DFT results

Fe3GaGe2 (P6/mmm) by r²SCAN -> volume of the conventional unit cell 87.06 Å³, number of atoms in the cell 6
pyrochlore-type La2Zr2O7 by r²SCAN -> volume of the conventional unit cell (88 atoms) 1265 Å³, volume per atom 14.37 Å³
As1 H2 P1 Si2 (No. 4) by r²SCAN -> volume of the conventional unit cell 199.7 Å³, number of atoms in the cell 12
Ta-Cu compound TaCu (No. 123) by r²SCAN -> volume of the conventional unit cell 29.65 Å³, number of formula units Z 1, volume per atom 14.82 Å³
Fe3C-type Pd3Si by r²SCAN -> volume of the conventional unit cell (16 atoms) 232.2 Å³, volume per atom 14.51 Å³
Hg3BeS4 (mercury beryllium sulfide) (No. 38) by PBEsol -> volume of the conventional unit cell 356.1 Å³, number of atoms in the cell 16
PdTe2 (P-3m1) by PBE -> volume of the conventional unit cell (Z = 1) 75.88 Å³
LaRuSi3 (lanthanum ruthenium silicide) (No. 107) by r²SCAN -> volume of the conventional unit cell (Z = 2) 181.0 Å³
RaNb8O14 (Pbam) by r²SCAN -> volume of the conventional unit cell (46 atoms) 579.6 Å³
Cd3 S1 Te2 (No. 157) by r²SCAN -> volume of the conventional unit cell 379.4 Å³, number of formula units Z 2
Fe1 Li1 O6 Sn1 Zr1 (No. 146) by PBEsol (remark: not the ground state) -> volume of the conventional unit cell (hexagonal axes) 337.4 Å³, number of atoms in the cell 30
TaTiSi4 (F222) by HSE06 -> volume of the conventional unit cell 339.5 Å³, number of formula units Z 4, volume per atom 14.15 Å³
Li2SnF6 (lithium tin fluoride) (No. 162) by r²SCAN -> volume of the conventional unit cell (Z = 1) 95.63 Å³
WC-type NbN by PBE -> volume of the conventional unit cell 21.85 Å³, number of atoms in the cell 2
Ba2 O6 Ru1 Sb2 Sr1 (No. 164) by r²SCAN -> volume of the conventional unit cell 197.0 Å³, number of atoms in the cell 12, volume per atom 16.42 Å³
N10 O1 Zr10 (No. 156) by r²SCAN -> volume of the conventional unit cell 255.2 Å³, number of formula units Z 1